Crystal	Case	Method	Remark	Electron barrier [eV]	Hole barrier [eV]
Mo5Si3 (110) (I4/mcm)/AgCoO2 (0001) (P6_3/mmc) Schottky contact	-	r²SCAN+rVV10 with HSE06 band edges	this method failed a lab check: a barrier's change between two metals on one substrate	1.49	1.30
WSi2 (101) (I4/mmm)/BPO4 (100) (I-4) Schottky contact	-	r²SCAN+rVV10 with HSE06 band edges	this method failed a lab check: a barrier's change between two metals on one substrate	2.57	7.07
PdCu3 (100) (Pm-3m)/Al2O3 (11-23) (R-3c) Schottky contact	-	r²SCAN+rVV10 with HSE06 band edges	this method failed a lab check: a barrier's change between two metals on one substrate	4.69	3.50
monolayer InSe/W (110)	-	r²SCAN+rVV10 with HSE06 band edges	the sheet didn't stay whole; this method failed a lab check: a barrier's change between two contacts, against spectra	1.079	1.333
N_Si at the TiSi(010)/Si(110) interface	1.59×10¹⁴ per cm²	DFT-HSE06	another sort of site lies lower; a nearly equal site gives another shift; an idealized interface; the same calculation in r2SCAN failed its lab check	0.85	0.30
ZrAs deposited on AlN (0001)	-	r²SCAN with HSE06 band edges	this method failed its lab check	2.28	3.32
Ta (100) (Im-3m)/Cs2PbCl6 (100) (Fm-3m) Schottky contact	-	r²SCAN+rVV10 with HSE06 band edges	this method failed a lab check: a barrier's change between two metals on one substrate	0.545	1.88
P-6m2 NbN(10-10) on C2/c ZnSiO3(010)	-	r²SCAN+rVV10 with HSE06 band edges	this method failed a lab check: a barrier's change between two metals on one substrate	1.96	3.59
V3B4 (001) (Immm)/MgO (100) (Fm-3m) Schottky contact	-	r²SCAN+rVV10 with HSE06 band edges	this method failed a lab check: a barrier's change between two metals on one substrate	1.77	4.92
Hf3Ge (110) (P4_2/n)/PrNbO4 (010) (C2/c) Schottky contact	-	r²SCAN+rVV10 with HSE06 band edges	this method failed a lab check: a barrier's change between two metals on one substrate; 4f levels left out	0.941	4.30
Si_Ge at the NiGe(101)/Ge(111) interface	1.79×10¹⁴ per cm²	DFT-HSE06	an idealized interface; the same calculation in r2SCAN failed its lab check	0.47	0.28
Sr deposited on Ga2AsSb (001)	-	r²SCAN with HSE06 band edges	this method failed a lab check: a barrier's change between two contacts on one III–V crystal; this method failed a lab check: a barrier's change between two nitrides or other such compounds on Si or Ge	-0.17	0.59
ZrSi deposited on Si (001)	-	r²SCAN with HSE06 band edges	this method failed its lab check	0.44	0.68
I41/amd YSi2(001) on P-43m Cu3VSe4(100)	-	r²SCAN+rVV10 with HSE06 band edges	this method failed a lab check: a barrier's change between two metals on one substrate	0.74	0.96
monolayer PtSe2/1T-TaS2	-	r²SCAN+rVV10 with HSE06 band edges	this method failed a lab check: a barrier's change between two contacts, against spectra	0.965	0.777
P63/mmc AuSn(10-10) on P42/mnm MnO2(100)	-	r²SCAN+rVV10 with HSE06 band edges	this method failed a lab check: a barrier's change between two metals on one substrate	0.316	1.46